First-principles data

Formula & Space group & System & Method & Remark & Result \\
\hline
KPb$_2$NpBr$_8$ & P2/m & - & r2SCAN+U & - & energy above hull 42 meV/atom; density 4.83 g/cm³ \\
YPd$_3$Cu$_8$ & P3m1 & - & DFT-r2SCAN & - & energy of formation -0.20 eV per atom \\
Y$_2$PtTe & R$\bar{3}$m & - & r2SCAN+rVV10 & - & field gradient Vzz (Y) -3.04 ×10²¹ V/m²; field gradient's asymmetry (Y) 0.00; field gradient Vzz (Te) 6.57 ×10²¹ V/m²; field gradient's asymmetry (Te) 0.00 \\
Ti$_4$CoSn & P4/mcc & substitutional Al impurity at the Sn site, substituted fraction x = 1/4 & r2SCAN+SOC & - & substitution energy -0.51 eV \\
La$_2$Ti$_2$SiO$_9$ & C2/m & substitutional Mg impurity at the La site, most favourable growth environment for this defect, position 4i, (x, y, z) = (0.11, 0, 0.69) & r2SCAN with HSE06 band edges & further charges may be stable & formation energy with Fermi level at valence band top (charge +1) 3.03 eV; formation energy with Fermi level at valence band top (charge 0) 2.80 eV; formation energy with Fermi level at valence band top (charge -1) 3.98 eV \\
Ca5In2Sb6 & Pbam & - & r2SCAN+rVV10 & - & volume 30.2 Å³ per atom \\
Ca2Mg2As2O & I4/mmm & - & DFT-r2SCAN & - & static permittivity 18.2 \\
Sc$_4$PtSb$_4$ & P$\bar{4}$3m & - & DFT-r2SCAN & - & calculated band gap 0.00 eV \\
SrNi$_2$Sn$_2$ & I4/mmm & - & DFT-HSE06 & - & density of states within about 0.2 eV of the Fermi level 0.465 states/eV per atom \\
AsS2 & C2 & - & r2SCAN and r2SCAN+rVV10 & - & electronic permittivity 7.21; ionic permittivity 2.52; refractive index 2.69; birefringence 0.720; reflectance below the gap 0.209; electronic polarisability 11.3 Å³ per formula unit \\
NiMnTe3 & R-3 & - & DFT-r2SCAN & - & volume 23.8 Å³ per atom \\
Sr$_2$SbH & P4/nmm & at 600 kelvin & r2SCAN+rVV10 & - & lattice thermal conductivity 1.8 W/(m K); isotopically pure lattice thermal conductivity 1.8 W/(m K); lattice thermal conductivity in 100 nm grains 1.6 W/(m K); lattice thermal diffusivity 1.3 mm²/s; isochoric heat capacity 1.43 MJ/(m³ K); heat capacity weighted anharmonic linewidth percent of frequency 5.4 \\
K$_3$Sr$_2$NpSe$_6$ & C2/m & - & r2SCAN+rVV10 & - & volume 31.0 Å³ per atom \\
F-43m YNiSb(110) on F-43m GaN(110) & - & - & r2SCAN+rVV10 & - & work of separation 1.98 J/m²; shortest distance across 2.06 Å; interface dipole -0.85 eV \\
NaMgNpCl$_6$ & P$\bar{3}$1c & - & r2SCAN+rVV10 shifted to the HSE06 gap & - & refractive index at long wavelengths 1.69; electronic permittivity 2.86; refractive index at 589 nm 1.71; birefringence at long wavelengths 0.047; birefringence at 589 nm 0.053; Abbe number 45 \\
TiWB2 & Amm2 & - & DFT-r2SCAN & - & shear modulus 240 GPa; Young's modulus 565 GPa \\